Calculated properties

Within r2SCAN, LiYF4 (space group I41/a) is found to have a total spin moment per formula unit of 0.00 μB.
Li11RhGa4 (space group P-43m) was studied in r2SCAN, where its magnetic moment equals 0.00 μB/formula unit.
Bi4Te3Se3 (space group R3m, no. 160) was studied in r2SCAN+rVV10, where its magnetic moment equals 0.00 μB/formula unit.
Within r2SCAN, YMgB5O10 (space group P21/c) is found to have a total magnetic moment per formula unit of 0.00 μB.
Within PW91, D019 WCo3 (space group P63/mmc, no. 194) (remark: other calculations of this phase find no net moment) is found to have a total spin moment of 0.81 μB per formula unit.
Within RPBE, Co4SnP (cobalt tin phosphide) (space group P-6m2, no. 187) (remark: another spin order may be lower) is found to have a total magnetic moment per formula unit of 1.71 Bohr magnetons.
Within r2SCAN, the Nd-Ni-In compound NdNi4In (space group F-43m, no. 216) (remark: 4f moments left out) is found to have a magnetic moment of 0.00 μB per formula unit.
Ni2F7 (nickel fluoride) (space group Cm, no. 8) was studied in r2SCAN+U (remark: the magnetic order is undecided), where its net magnetic moment equals 3.00 μB per formula unit.
Li3MoCl6 (lithium molybdenum chloride) (space group P-31c, no. 163) was studied in r2SCAN+U, where its magnetic moment equals 3.0 μB/formula unit.
Within r2SCAN+rVV10, Ge3Te4 (space group P-3m1, no. 164) is found to have a net magnetic moment of 0.00 μB per formula unit.
BaNiSb (space group P-6m2) was studied in r2SCAN (remark: the magnetic order is undecided), where its net moment equals 0.19 μB/formula unit.
the Rh-Ag compound RhAg5 (space group P4/mmm, no. 123) was studied in PBEsol, where its net magnetic moment equals 0.46 μB per formula unit.
Within PBEsol, the Mg-Ta-W-Au compound Mg4Ta2WAu5 (space group P4/mmm, no. 123) is found to have a total spin moment of 0.00 μB/formula unit.
Within r2SCAN+rVV10, RbBeAs (rubidium beryllium arsenide) (space group P63/mmc, no. 194) is found to have a total magnetic moment per formula unit of 0.00 μB.
Within r2SCANh, Ga16PN15 (space group P3m1, no. 156) is found to have a magnetic moment of 0.00 μB/formula unit.
CaPdTeO6 (space group P-31c) was studied in r2SCANh, where its magnetic moment per formula unit equals 0.00 μB.
Within HSEsol, Cs2Li2SeS (space group Pmma) is found to have a magnetic moment per formula unit of 0.00 μB.
Within r2SCAN, the Ti-Fe-Ga compound TiFeGa2 (space group P4/mmm, no. 123) is found to have a magnetic moment per formula unit of 0.00 μB.
Within optB86b-vdW, (SF6)(SeF6)11 (space group P-3, no. 147) is found to have a net moment of 0.00 μB/formula unit.
the Mn-Fe-Co-Al compound Mn4FeCoAl6 (space group Amm2, no. 38) was studied in HSE06 (remark: another spin order may be lower), where its total magnetic moment equals 18.22 μB per formula unit.
Within r2SCAN+SOC, Eu2NiPdZn2Al4 (space group Amm2, no. 38) (remark: another spin order may be lower) is found to have a magnetic moment of 13.77 μB/formula unit.
UTaO5 (uranium tantalum oxide) (space group Pbcm, no. 57) was studied in r2SCAN+U, where its magnetic moment equals 0.00 μB per formula unit.
Within r2SCAN, YCrSe3 (space group Pnma) is found to have a total spin moment of 0.00 μB/formula unit.
Within r2SCAN+rVV10, CdTe (cadmium telluride) (space group P42/mnm, no. 136) is found to have a total spin moment per formula unit of 0.00 μB.